Computed values

H1 Mo1 N1 O1 (space group P3m1); r2SCAN+rVV10; unit-cell volume (Z = 1): 37.48 Å³
Cl3 Ni1 Tl1 (space group Pm-3m); r2SCAN+rVV10; unit-cell volume (5 atoms): 109.2 Å³